DFT results

With r2SCAN+U, we obtain for MnPdF6 (space group Fm-3m) a unit cell volume (32 atoms) of 485.4 Å³.

Calculations on GeS2 (space group Ibam) with LDA yield a unit-cell volume (12 atoms) of 284.2 Å³.

With PET-OMAD-S (machine-learned potential), we obtain for beta-Si3N4 a unit-cell volume of 146.8 Å³, a number of atoms in the cell of 14 and a volume per atom of 10.49 Å³.

With r2SCAN, we obtain for TiTa2Ru3 (space group P4/mmm) a cell volume (6 atoms) of 91.54 Å³.

With r2SCAN+D3(BJ)-ATM, we obtain for C4H10N4S2 (space group P21/c) a cell volume V of 390.4 Å³ and a number of formula units Z of 2.

With HSEsol, we obtain for Ni3Cu (space group R-3m) (remark: doubtful) a conventional cell volume (hexagonal axes, Z = 3) of 130.7 Å³ and a volume per atom of 10.89 Å³.

Calculations on TiAlN2 (space group P4/mmm) with PET-OMat-S (machine-learned potential) yield a conventional cell volume of 36.70 Å³ and a number of formula units Z of 1.

With PBEsol, we obtain for K5NaO2S (space group Cm) a unit cell volume (18 atoms) of 496.7 Å³.

With SevenNet-0 (machine-learned potential), we obtain for Ca2WTeO8 (space group I-4) a volume of the unit cell (Z = 2) of 327.8 Å³ and a volume per atom of 13.66 Å³.

With SevenNet-l3i5 (machine-learned potential), we obtain for Ge4S7Se (space group R3m) a cell volume V (hexagonal axes, 36 atoms) of 738.7 Å³ and a volume per atom of 20.52 Å³.

With r2SCAN-L, we obtain for CaZnW2O8 (space group I-4) a volume of the conventional unit cell (24 atoms) of 288.0 Å³.

Calculations on Co2Pt2PdNi (space group P4mm) with SCAN+rVV10 yield a volume of the unit cell of 76.76 Å³, a number of formula units Z of 1 and a volume per atom of 12.79 Å³.

With r2SCAN+rVV10, we obtain for K2TcCl6 (space group P-3m1) a unit cell volume (9 atoms) of 228.2 Å³ and a volume per atom of 25.35 Å³.

With HSE12, we obtain for MgCd3SeSTe2 (space group Pm) a cell volume of 242.8 Å³, a number of atoms in the cell of 8 and a volume per atom of 30.35 Å³.

Calculations on Sr2CuGaO3S (space group P4/nmm) with HSE06 yield a unit-cell volume of 235.2 Å³ and a number of formula units Z of 2.

With r2SCAN, we obtain for Ta2Se5 (space group C2/m) a volume of the conventional unit cell of 481.5 Å³ and a number of atoms in the cell of 14.

With r2SCAN, we obtain for ordered LiBr0.5Cl0.5 (space group P3m1) a cell volume V of 90.80 Å³, a number of atoms in the cell of 4 and a volume per atom of 22.70 Å³.

Calculations on Eu2NbC2 (space group P42/mnm) with PBE+U yield a volume of the conventional unit cell of 395.4 Å³ and a number of atoms in the cell of 20.

With r2SCAN, we obtain for La5Rh4Si10 (space group P4/mbm) a unit cell volume (38 atoms) of 745.6 Å³.

With HSE06+D3, we obtain for Sr2Si (space group Pnma) a cell volume of 373.8 Å³ and a number of atoms in the cell of 12.

With PBEsol, we obtain for CeNi2As2 (space group P4/nmm) a unit cell volume of 159.0 Å³, a number of formula units Z of 2 and a volume per atom of 15.90 Å³.

With r2SCAN, we obtain for RhCu2Al4 (space group I4/mmm) a cell volume (14 atoms) of 202.2 Å³.

Calculations on Mn6BSi2 (space group P-62m) with MACE-MPA-0 (machine-learned potential) yield a unit-cell volume of 98.47 Å³ and a number of atoms in the cell of 9.

With MS1, we obtain for CaMg5As4 (space group P-3m1) a unit-cell volume of 225.0 Å³ and a number of formula units Z of 1.